Computed values

## Ir₂Ge₅ (C2/c, #15)
r2SCAN results
unit cell volume (Z = 4): 473.2 Å³

## BaCaPd₄Sb₄ (I4/mmm, #139)
PBEsol results
unit cell volume (20 atoms): 471.7 Å³

## TaNbPd (P4/nmm, #129)
optPBE-vdW results
unit cell volume (Z = 2): 103.6 Å³

## AlB₂N₃ (Imm2, #44)
LDA results
unit cell volume (12 atoms): 85.26 Å³
volume per atom: 7.105 Å³

## WVSe₂Te₂ (P6̄m2, #187)
rev-vdW-DF2 results
unit cell volume: 136.3 Å³
number of atoms in the cell: 6
volume per atom: 22.72 Å³

## MnCo5Ga6 (Immm)
r2SCAN results
unit cell volume: 289.2 Å³
number of formula units Z: 2

## Cs₂SrH₄ (I4/mmm, #139)
revTPSS results
unit cell volume: 365.3 Å³
number of atoms in the cell: 14

## hexagonal YMnO₃ (P6₃cm, #185)
revPBE+D3 results
unit cell volume: 371.4 Å³
number of formula units Z: 6
volume per atom: 12.38 Å³

## MgIn10Se8S8 (R-3m)
r2SCAN+rVV10 results
unit cell volume (hexagonal axes, 81 atoms): 1986 Å³
volume per atom: 24.52 Å³

## Co₂Sn₃Pb (Fmm2, #42)
HSE12 results
unit cell volume (24 atoms): 435.2 Å³

## Ta₉VO₂₅ (I4̄, #82)
r2SCAN results
unit cell volume (70 atoms): 947.8 Å³

## LaZnGe (P4/nmm, #129)
optB88-vdW results
unit cell volume (Z = 2): 146.3 Å³